First-principles data

Compound	Space group	Method	Remark	Result
Y4C7	P21/c	r2SCAN with spin–orbit coupling	The undoped crystal's own electrons and holes change the coefficient by 10 μV/K or more up to 10¹⁹ per cm³ at 900 K, and the second set's often at heavier doping and lower temperature too. Those values hang on the gap, and on giving electrons and holes the same relaxation time. r2SCAN usually makes a gap too narrow. HSE06 gives these bands a gap of 1.19 eV	intrinsic thermopower at 900 K -56 μV K⁻¹
Ca$_3$Cu$_2$Zn$_2$As$_4$	P$\bar{3}$m1, trigonal	r2SCAN with spin–orbit coupling	The undoped crystal's own electrons and holes change the coefficient by 10 μV/K or more up to 10¹⁸ per cm³ at 300 K, up to 10¹⁹ at 600 K and up to 10²⁰ at 900 K, and the second set's often at heavier doping and lower temperature too. Those values hang on the gap, and on giving electrons and holes the same relaxation time. r2SCAN usually makes a gap too narrow. HSE06 gives these bands a gap of 0.61 eV	Seebeck tensor component S$_{aa}$ at 300 K without doping -63 μV K⁻¹; Seebeck tensor component S$_{aa}$ at 600 K without doping 25 μV K⁻¹; Seebeck tensor component S$_{aa}$ at 900 K without doping 42 μV K⁻¹; intrinsic Seebeck coefficient along the c axis at 300 K 97 μV K⁻¹; intrinsic Seebeck coefficient along the c axis at 600 K -279 μV K⁻¹; intrinsic Seebeck coefficient along the c axis at 900 K -316 μV K⁻¹